Simulation summary

Pt15SiB16 (space group Cm) | r²SCAN | shear modulus 61 GPa | Young's modulus 164 GPa
P4/nmm LaOBr(001) on Fd-3m Ge(110), fit 3 | r²SCAN+rVV10 with HSE06 band edges | VBO (LaOBr relative to Ge) -3.14 eV | CBO (LaOBr relative to Ge) 1.21 eV
Cu3Pd3Mg2 (space group Pmmm) | r²SCAN | Cu–Cu nearest-neighbor distance 2.62 Å | first-neighbor distance r(Mg–Pd) 2.63 Å | first-neighbor distance r(Pd–Cu) 2.66 Å
Ag3CsSe2 (010) surface (space group C2/m), terminated by Ag3CsSe2 over Ag3CsSe2, from the bulk band edges | HSE | surface electron affinity χ 3.7 eV
C10H14Br2ClN (space group P-1) | r²SCAN+rVV10 | atomic volume 11 Å³/atom
beta-Si3N4 (space group P6_3/m), defect pair of a Hf-on-Si substitution and a Hf-on-Si substitution | HSE (remark: shallow levels aren't counted) | highest stable charge state 0 e
Ti2CuCo3 (space group P3m1), external pressure of 4.5 GPa | GAM | average DOS within approximately ±0.2 eV of the Fermi level 1.289 states/eV per atom | spin polarization ratio near the Fermi energy -53.91 % | maximum spin magnetic moment on a single atom 1.757 μB
K2Co(CO3)2·4H2O (space group P2_1/c) | r²SCAN+U+rVV10 and HSE06 | frequency ω of the strongest infrared-active mode 2851 1/cm | intensity of the strongest IR band 4009 km/mol | ΣI_IR 26445 km/mol | highest longitudinal-optic (LO) polar mode frequency 3411 1/cm